Computed values

| Compound | Symmetry | System | Theory | Remark | Result |
|---|---|---|---|---|---|
| monoclinic InSe2H | Cc | - | r2SCAN+rVV10 | - | ΔE_f -0.42 eV atom⁻¹ |
| tetragonal ULi4O5 | I4/m | missing Li atom, in the growth that favours it most | r2SCAN with HSE06 band edges | further charges may be stable | formation energy with the Fermi level at midgap 0.85 eV |